Computed values

1. ScW24Mo7 in Fm-3m: r²SCAN volume of the conventional unit cell 2039 Å³, number of atoms in the cell 128
2. ordered Ta0.5Nb0.5As2 in P1: HISS volume of the conventional unit cell 105.9 Å³, number of atoms in the cell 6, volume per atom 17.66 Å³
3. Ti2VAlC2 in P63/mmc: r²SCAN volume of the conventional unit cell (12 atoms) 145.0 Å³
4. Ti4Fe2O in C2/m: GGA-PBE (remark: doubtful) volume of the unit cell 186.0 Å³, number of formula units Z 2
5. BiMg2AlMo6O24 in Pc: r²SCAN unit cell volume (68 atoms) 1121 Å³
6. Ta2GeSi3 in C2: MACE-MPA-0 (machine-learned potential) cell volume V 179.0 Å³, number of formula units Z 2, volume per atom 14.92 Å³
7. Hf2CN in P4/mmm: PET-MAD-S 1.6 (machine-learned potential) volume of the conventional unit cell 48.21 Å³, number of atoms in the cell 4, volume per atom 12.05 Å³
8. Na2LiSe3 in P1: HSE cell volume V 294.4 Å³, number of atoms in the cell 12
9. Ba4CrCuF12 in C2/m: r²SCAN unit cell volume 562.0 Å³, number of formula units Z 2
10. SrAg3Ga2 in P6/mmm: MACE-MPA-0 (machine-learned potential) unit cell volume 130.2 Å³, number of formula units Z 1
11. RuSi in F-43m: GGA-PBEsol unit cell volume 145.6 Å³, number of formula units Z 4
12. TiMo3Se6Te2 in Cm: r2SCAN+D3(BJ) unit-cell volume 530.4 Å³, number of atoms in the cell 24, volume per atom 22.10 Å³
13. cubic SrTiO3 in Pm-3m: r²SCAN volume of the unit cell (5 atoms) 59.93 Å³
14. La4Sn2O in I4/mmm: r²SCAN cell volume V (14 atoms) 420.7 Å³, volume per atom 30.05 Å³
15. KLiSn2 in P-1: r2SCAN+rVV10 unit-cell volume 995.2 Å³, number of formula units Z 8
16. Hf2TiN3 in C2/m: WC unit-cell volume 261.0 Å³, number of atoms in the cell 24, volume per atom 10.88 Å³
17. PbSe2 in Pnnm: r²SCAN unit-cell volume (Z = 2) 192.0 Å³
18. RbNa2AgBr4 in Cmcm: r2SCAN+rVV10 unit cell volume (32 atoms) 945.0 Å³
19. cubic manganese hexafluorozirconate: HSE cell volume V (32 atoms) 562.4 Å³
20. Mo3Ag in Cmmm: EAM (force field) unit cell volume 130.1 Å³, number of atoms in the cell 8
21. Hg2CdTe3 in I4/mmm: r²SCAN conventional cell volume 339.7 Å³, number of formula units Z 2
22. Sn3PbS4 in Pm-3m: LDA unit cell volume (Z = 1) 188.7 Å³, volume per atom 23.58 Å³
23. A-site-ordered perovskite YbCu3Mn4O12: r2SCAN+U volume of the unit cell (40 atoms) 381.2 Å³
24. molybdenum sulfoselenide (MoSeS) in C2/m: PBE+D3(BJ) conventional cell volume 445.8 Å³, number of formula units Z 8